Compound & Space group & Case & Method & Remark & Result & experiment \\
\hline
BiAsO3 & P21/m & - & r2SCAN+rVV10 shifted to the HSE06 gap & - & refractive index at 589 nm for light polarized along a 2.21; refractive index at 589 nm normal to the ab plane 2.28; refractive index at 589 nm for light polarized along b 2.34 & - \\
YTlSeS & P63mc & - & r2SCAN+rVV10 & - & electron occupation of the 6s subshell per thallium atom 1.9; mean energy of the filled thallium 6s states measured from the valence band edge -4.74 eV; electron occupation of the 6p subshell per thallium atom 0.9; electron occupation of the 4d subshell per yttrium atom 1.8; electron occupation of the 4p subshell per selenium atom 4.7; mean energy of the filled selenium 4p states measured from the valence band edge -2.34 eV & - \\
Ru2Ca3Ge7 & Cmmm & - & r2SCAN & - & E_form -0.42 eV atom⁻¹ & - \\
Bi2S6O21 & P-1 & O vacancy (V_O), Wyckoff position 2i (0.27, 0.72, 0.44), at the chemical potential limit that most favours the defect & r2SCAN+rVV10 with HSE06 band edges & further charges may be stable & defect formation energy of the +2 charge state for E_F at the valence band edge -2.90 eV; defect formation energy of the +1 charge state for E_F at the valence band edge -0.69 eV; defect formation energy of the 0 charge state for E_F at the valence band edge 0.73 eV & - \\
vesignieite BaCu3V2O10H2 & C2/m & - & r2SCAN shifted to the HSE06 gap & - & refractive index at 589 nm for light polarized along b 2.01; principal index of refraction at λ = 589 nm with vibration direction 16° from c 2.03; RI at 589 nm (vibration direction 12° from a) 2.08 & BaCu3V2O10H2 (vesignieite): refractive index 2.08 (single crystal, at 589 nm, greatest principal value) \\
IrCoRbCl6 & C2 & - & HSE06 & - & calculated energy band gap 3.51 eV & - \\
La2NiRh3As4 & P-4m2 & - & r2SCAN & - & La-5d N(E_F) per eV per La atom 0.52; La-4f N(E_F) per eV per La atom 0.10; Ni-3d N(E_F) per eV per Ni atom 1.09; Rh-4d N(E_F) per eV per Rh atom 0.64; As-4s N(E_F) per eV per As atom 0.044; As-4p N(E_F) per eV per As atom 0.33 & - \\
Co5V4As5 & I-4 & - & r2SCAN & - & vibrational frequency with the highest IR intensity 321 cm⁻¹; absolute infrared intensity of the most intense band 2945 km/mol; total IR intensity 11929 km/mol; maximum polar LO phonon wavenumber 380 cm⁻¹ & - \\
BaPdSn & P213 & - & PBEsol & - & calculated energy band gap 0.00 eV & - \\
B3 BeSe & - & Se vacancy migration, ion charge: -2, path: the easiest & r2SCAN on a learned potential's paths & - & E_mig 2.30 eV & - \\
aluminium diboride-structured MgB2 (10−11)/Ir (111) interface & - & - & r2SCAN+rVV10 & - & interface distance d_int 1.46 Å & - \\
PtNi3Ca8 & Pm & uniaxial [001] strain of -1.6% & PBEsol & - & N(E) within ~0.4 eV of E_F 0.725 states/eV per atom; energy relative to the unstrained structure 0.922 meV/atom; applied uniaxial stress (σ > 0 for tension) -0.622 GPa & - \\
Mn3Co4Si & I4/mmm & (101) surface, ending in half a plane of Co over Si and, on the other side, ending in half a plane of Co over Mn, Co, Mn, Co and Mn & r2SCAN & - & surface energy γ̄ (mean of top and bottom surfaces) 2.70 J/m2; average of the principal surface stresses (mean of both faces, tension positive) -0.2 N/m & - \\
AlInP2S8 & P222 & - & r2SCAN and r2SCAN+rVV10 & signs depend on the cell's orientation & ionic Pockels coefficient r41 -1.87 pm/V; ionic Pockels coefficient r52 -0.31 pm/V; ionic Pockels coefficient r63 -0.35 pm/V & - \\
ErMn2Si2 & I4/mmm & - & r2SCAN & - & average QTAIM atomic volume of Er 15.0 Å3; average QTAIM atomic volume of Mn 13.0 Å3; average QTAIM atomic volume of Si 18.2 Å3 & - \\
CrBiBPTe6 & R3 & - & r2SCAN+rVV10 & - & largest atomic magnetic moment 3.10 μ_B; saturation magnetisation μ_0M_s 0.12 T; E(lowest non-FM order) − E(FM) 6 meV per magnetic atom & - \\
VBrCl & P3m1 & - & HSE06+D3(BJ) & not the ground state; without LO-TO splitting & top zone-centre optical mode 282 cm⁻¹ & - \\
Au2Ca & Imma & - & r2SCAN & - & Tc with μ* = 0.10 0.00 K; Tc with μ* = 0.16 0.00 K & - \\
ZrBiCl2 & P-1 & - & r2SCAN+rVV10 & - & m_e* 0.72 m_0 & - \\
cubic TiN (100) on a L-Mg2NF (001) substrate, lattice match 2 & - & - & r2SCAN+rVV10 & - & smallest cross-interface atomic separation 2.04 Å; interface dipole 0.726 eV & - \\
AlLiAs2O7 & C2 & temp. 600 K & r2SCAN & - & median mean free path of heat carriers 5.4 nm; median speed of heat-carrying phonons 3.3 km s⁻¹; median τ of heat-carrying phonons 1.6 ps & - \\
PdNb2Si2 & Immm & uniaxial [100] strain of +1.5% & r2SCAN & - & lowest ω_opt(Γ) (< 0 if imaginary) 113.2 cm⁻¹ & - \\
rock salt-structured NaF (001)/Ir (111) interface & - & - & r2SCAN+rVV10 & this method failed a lab check: a work of adhesion's change between two substrates & W_sep 0.43 J/m2; adhesion energy W_ad (capped at twice the metal's surface energy) 0.43 J/m2; θ_c 149 degrees & - \\
Y2CaS3 & Immm & - & r2SCAN & - & real relative permittivity (n² − k²) at 633 nm -3.7; imaginary part of the dielectric constant at a wavelength of 633 nm 1.3 & - \\
amorphous Hf38La33Si29 oxide & - & - & r2SCAN+rVV10 & a learned potential made the glass & dens. 6.29 g/cc & - \\
IrZr & Cmcm & - & r2SCAN & - & D(E_F) with spin-orbit interaction 0.34 per eV per atom; atomisation energy per atom including spin-orbit effects 6.95 eV atom⁻¹ & - \\
C17H13NO & P-1 & - & r2SCAN+rVV10 & - & energy above hull (E_hull) 162 meV/atom; cohesive energy E_c 5.35 eV atom⁻¹; mass per unit volume 1.39 g/cc & - \\
CdBe2S2Se & Imm2 & - & PBEsol & - & static dielectric constant κ 9.2 & - \\
La3Sb2Te & Immm & - & r2SCAN+rVV10 & - & free-carrier plasma energy without interband screening 3.42 eV; minimum unscreened ħω_p over polarizations 3.36 eV; lowest plasmon frequency 1.03 eV; energy width of the transparent range above the plasmon 0.39 eV; solar absorptance α_s (opaque) 64 %; daylight transmission at 10 nm thickness 43 % & - \\
Fe3Al4 & I4/mmm & (100) surface, 7.4 Å film & HISS & doubtful: the cells may be in different spin or electronic states, so their differences needn't come from the stated change & WF 3.95 eV & - \\
InBaLiP2 & P21/c & - & HSEsol & - & calculated min. direct gap 1.80 eV; calculated band gap including spin-orbit coupling 1.60 eV; mass per unit volume 4.39 g/cc; E_hull (compound itself excluded from the hull) -39 meV/atom & - \\
ZnGe0.107Si0.893As2 & I-42d & configurationally random alloy & HSE06 & - & calculated band gap including spin-orbit coupling 1.71 eV & - \\